First-principles data

Mo2Sb2O11 (R-3m), mobile electrons by HSE06+SOC -> Seebeck coefficient (1e+18 cm⁻³ doping, 900 K) -677 μV K⁻¹, Seebeck coefficient (1e+19 cm⁻³ doping, 900 K) -479 μV K⁻¹, Seebeck coefficient (1e+20 cm⁻³ doping, 900 K) -284 μV K⁻¹, Seebeck coefficient (1e+21 cm⁻³ doping, 900 K) -122 μV K⁻¹
gamma-InSe (R3m) by r2SCAN+rVV10 shifted to the HSE06 gap -> computed energy difference ΔE (absorption onset minus band gap) 0.09 eV, photon energy hν at the 10 per micron onset of direct absorption 3.14 eV, α at 589 nm (direct transitions only) 2.6 per μm, photovoltaic efficiency limit of a 0.5 μm film from direct optical transitions 27.6 %
Ag3Pd2Ca (P6/mmm) by r²SCAN -> shortest Ag–Ag bond length 2.72 angstrom, nearest-neighbour bond length d(Pd–Ag) 2.77 angstrom, nearest-neighbour bond length d(Ca–Pd) 3.14 angstrom
AlScYLaO6 (P42/n) by r²SCAN -> average volume per atom 11.7 A^3/atom
YbO2H2Cl (Pnma), at T = 300 K by r2SCAN+rVV10 -> upper cut-off frequency enclosing 50% of the integrated spectral thermal conductivity κ(ω) 57 cm-1, upper cut-off frequency enclosing 90% of the integrated spectral thermal conductivity κ(ω) 156 cm-1
Pt3CaP (C2/m), Vac_Pt^{×} (9-fold site), relative to the pure elements, supercell of 30 atoms by MS-PBEl (remark: doubtful: it includes the strain energy of another functional's geometry) -> defect formation energy 0.72 eV
CH3NH3AsO2·H2O (P21), (001) surface, ending in H over O, from the bulk band edges by r2SCAN+rVV10 -> E_vac − E_VBM 5.57 eV
C32H34N2O2S2 (P-1), at 3 GPa by r2SCAN+D3(BJ) (remark: doubtful) -> conduction-band effective mass 1.75 m_e
AuSrBaO3 (100) surface (C2/m), outermost layer 2 O, subsurface BaSr by r²SCAN -> surface relaxation Δz of the outer O atoms (relative to the slab center, outward positive) 0.00 angstrom
AgGaSe2 (P-4m2), +2.4% uniaxial strain along [110], other dimensions held by HSE -> computed E_gap 0.83 eV; vs experimental value: unstrained AgGaSe2 (I-42d): band gap = 1.83 eV
Ru3Ge (I-4) by r²SCAN -> density ρ 11.11 g/cm3, formation energy ΔEcp relative to the most competing phases 187 meV per atom, crystal binding energy relative to isolated atoms 5.64 eV per atom, N(EF) 0.84 per eV per atom
ordered Sn0.5Ge0.5 (P-6m2), -2% [0001] uniaxial strain by r²SCAN -> mean lateral strain ε_lat 0.318 %